DFT results

At the SevenNet-0 (machine-learned potential) level, Ge2InGa3S8 in C222 shows a cell volume V (28 atoms) of 584.6 Å³. At the rigid-ion Morse (force field) level, A-type scandium(III) oxide shows a cell volume V of 58.74 Å³ and a number of formula units Z of 1. At the LDA level, GeSSe in P2 shows a cell volume V of 67.51 Å³ and a number of formula units Z of 1. At the r2SCAN level, NaLa2Ni2N3 in I4/mmm shows a cell volume V of 261.3 Å³ and a number of formula units Z of 2. According to r2SCAN, AlTi3N5 in P-1 has a cell volume V (Z = 4) of 373.0 Å³. At the PBE level, Hf2SeSF4 in P4/mmm shows a cell volume V (16 atoms) of 342.7 Å³. At the MACE-MPA-0 (machine-learned potential) level, LaLuScAlO6 in R3 shows a cell volume V (hexagonal axes, 30 atoms) of 388.1 Å³ and a volume per atom of 12.94 Å³. According to rVV10, iridium(IV) selenide in Pnma has a cell volume V (24 atoms) of 502.3 Å³. At the r2SCAN+U+rVV10 level, Hg2MnBr6 in P-31m shows a cell volume V (Z = 1) of 257.4 Å³. At the MACE-MPA-0 (machine-learned potential) level, MgGeSbAs in C2 shows a cell volume V (16 atoms) of 458.3 Å³. At the r2SCAN level, TiCu3 in Pmmn shows a cell volume V (8 atoms) of 101.2 Å³. According to r2SCAN, Mo3Se2S4 in Amm2 has a cell volume V of 400.7 Å³, a number of atoms in the cell of 18 and a volume per atom of 22.26 Å³. At the HSE06 level, InAl3As2P2 in Pmm2 shows a cell volume V of 182.5 Å³, a number of formula units Z of 1 and a volume per atom of 22.82 Å³. At the r2SCAN level, Li3NdSb2 in P-3m1 shows a cell volume V (6 atoms) of 134.4 Å³ and a volume per atom of 22.40 Å³. According to r2SCAN, tetragonal tungstic oxide in P4/nmm has a cell volume V of 112.1 Å³ and a number of atoms in the cell of 8. According to optB88-vdW, Hf2ZrTi3Sn3 in Amm2 has a cell volume V (18 atoms) of 371.8 Å³ and a volume per atom of 20.66 Å³.